Simulation summary

- Fm-3m KCl(100) grown on Fddd Sc2S3(001): r²SCAN+rVV10 with HSE06 band edges valence band offset Ev(KCl) − Ev(Sc2S3) -2.32 eV, conduction band offset Ec(KCl) − Ec(Sc2S3) 2.34 eV
- I4_1/amd TiO2(101) grown on F-43m ZnS(110): r²SCAN+rVV10 with HSE06 band edges valence band offset Ev(TiO2) − Ev(ZnS) -2.12 eV, conduction band offset Ec(TiO2) − Ec(ZnS) -1.93 eV
- Fm-3m PbTe(100) grown on Fm-3m MgO(100): r²SCAN+rVV10 with HSE06 band edges valence band offset Ev(PbTe) − Ev(MgO) 1.96 eV
- Pmn21 AgCd2GaS4(100) on P42/m PdS(100): r²SCAN+rVV10 with HSE06 band edges valence band offset Ev(AgCd2GaS4) − Ev(PdS) -0.0545 eV, conduction band offset Ec(AgCd2GaS4) − Ec(PdS) 1.29 eV